DFT results

- CuPd(110) on VC(001) (rock salt structure): r2SCAN+rVV10 interfacial work of separation 2.73 J m-2, metal–substrate work of adhesion W_a (not exceeding 2σ_metal) 2.73 J m-2, Young contact angle θ_Y 66 degrees, equilibrium interface separation d_eq 2.04 Å
- Ac2FePuO8 (P-1): HSE06 hybrid DFT maximum magnitude of the atomic-sphere moment μ(Fe) 2.55 μ_B, maximum magnitude of the atomic-sphere moment μ(Pu) 1.13 μ_B
- Zn5S2Te3 (R3m): Stillinger-Weber (force field) minimum optical phonon frequency ω_min at the Γ point (imaginary modes negative) 40.30 cm^-1
- Mg2Ge3O8 (C2/m): HSE06 hybrid DFT calculated electronic band gap 3.5 eV
- MnS2 (C2/m): r2SCAN+rVV10 shifted to the HSE06 gap refractive index at 589 nm for light polarized along b 3.47, index of refraction at 589 nm for light polarized perpendicular to the ab-plane 3.50, a-axis refractive index at 589 nm 4.59; vs experiment: MnS2 (hauerite, Pa-3): refractive index 2.69 (single crystal, at 671 nm, lithium light)
- Co2Ni2GeSi (P4mm), at the lattice parameters of Pd2Ni2GeSi: DFT (PBEsol) magnetic moment per atom 0.2 μB/atom
- double perovskite Cs2NaErCl6, Er on the Na site: r2SCAN+rVV10 with HSE06 band edges zero-phonon line energy E_ZPL for capture of a hole by the defect with charge +1 5.00 eV, structural relaxation energy after a defect of charge +1 captures a hole 0.64 eV, mean phonon energy ħω for hole capture at q = +1 33 meV, HR factor S, lower limit (h⁺ capture, charge state +1) 19.7, classical activation energy for non-radiative capture of a hole by the defect with charge +1 7.35 eV, emission maximum assuming radiative hole capture by a center of charge +1 4.35 eV
- Li2BaGeTe3S (Cm): HSE06 hybrid DFT calculated electronic band gap 1.2 eV
- Pb2BrF3 (C2/m): r2SCAN meta-GGA electric field gradient V_zz at Br -4.87 ×10²¹ V/m², bromine electric field gradient (EFG) asymmetry parameter 0.28, Br NQCC (absolute value) 36.4 MHz, Br NQR frequency ν_NQR (highest line) 18.4 MHz
- CaVP4O12 (C2/c): r2SCAN+U shifted to the HSE06 gap long-wavelength refractive index 1.60, electronic part of the relative permittivity (ε_el) 2.56, refractive index at a wavelength of 589 nm 1.61, double refraction at long wavelengths 0.019, birefringence at 589 nm 0.020, V_d 69
- InAl4As2Sb3 (R3m), substitutional S on the As site (site 1 of 2), 25% S substitution: DFT (PBEsol) calculated HOMO-LUMO energy gap ΔE_HL 0.000 eV
- amorphous La0.51Hf0.39Zr0.1O1.496N0.166: r2SCAN+rVV10 (remark: a learned potential made the glass) material density 7.263 g cm⁻³, Young's modulus of elasticity 99.515 GPa, average coordination number of the cations 6.357, average bond length 2.320 Å, ΔE_form -3.516 eV atom⁻¹
- CoTeI (Pmmn): r2SCAN+rVV10 N(E_F) 0.28 per eV per atom
- Ag3TaS4 (P-43m), temperature: 600, carriers: electrons, doping: 19: r2SCAN meta-GGA ratio of the maximum n-type power factor along the best axis to the worst-axis power factor at the same carrier concentration (AMSET, 600 K) 1.0, peak dimensionless figure of merit for electron carriers at 600 K with an assumed phonon thermal conductivity κ_ph 0.27, deformation potential Ξ of the conduction band 2.8 eV, clamped-ion permittivity ε_∞ used for AMSET transport calculations 4.4, static dielectric constant used in AMSET 4.8, effective polar phonon energy 36 meV
- CoAg2Cu3Sn6 (P3m1): r2SCAN meta-GGA near-Fermi-level density of states (DOS, window half-width ≈ 0.4 eV) 0.409 states/eV per atom
- CdSO4·H2O (P21/c), Cd interstitial, in the growth environment that most promotes this defect: r2SCAN with HSE06 band edges defect formation enthalpy with the Fermi energy at midgap 1.70 eV
- Ag4CdSi2S7 (Cc), substitutional Sm on the Cd site: r2SCAN with HSE06 band edges (remark: 4f levels left out) ε(+1/-1) − E_v 2.10 eV, E_c − ε(+1/-1) 0.28 eV
- KTlGeS3 (C2/m): r2SCAN+rVV10 K 3p orbital occupancy per atom 6.0, centre of gravity of the occupied K 3p states with respect to the top of the valence band -13.25 eV, Tl 6s orbital occupancy per atom 1.9, centre of gravity of the occupied Tl 6s states with respect to the top of the valence band -3.87 eV, Tl 6p orbital occupancy per atom 0.9, Ge 4s orbital occupancy per atom 1.2
- SmMoO3 (Pnma), temperature: 300: Boltzmann equation in r2SCAN+U (remark: without scattering by spins) average κ_lat (r2SCAN+U, 300 K) 4.07 W/m-K, lattice thermal conductivity along the least conductive direction at 300 K (BTE, r2SCAN+U) 3.60 W/m-K, ratio of maximum to minimum directional lattice thermal conductivity at 300 K from the Boltzmann transport equation with r2SCAN+U 1.34
- Bi2Se (P-3m1): r2SCAN+rVV10 (remark: metallic, and in good metals electrons carry most of the heat) K/μ 1.89, longitudinal sound velocity 2.69 km s⁻¹, shear-wave speed c_s 1.50 km s⁻¹, mean sound velocity v_m 1.67 km s⁻¹, Debye temperature 157 K, minimum lattice thermal conductivity 0.32 W/m-K
- C9H12N4O (P21): r2SCAN+rVV10 B_0 13 GPa
- TiAl3-type Pd3In, substitutional Ir on the In site, 1 in every 8 substituted: HISS near-Fermi-level density of states (DOS, window half-width ≈ 0.4 eV) 0.332 states/eV per atom
- HfPdAu2 (Pmmn), (001) surface: r2SCAN meta-GGA vacuum work function 4.5 eV
- Ag(100)/ZnF2(110) interface: r2SCAN+rVV10 with HSE06 band edges (remark: this method failed a lab check: a barrier's change between two metals on one substrate) E_c − E_F at the interface 0.909 eV, E_F − E_v at the interface 5.24 eV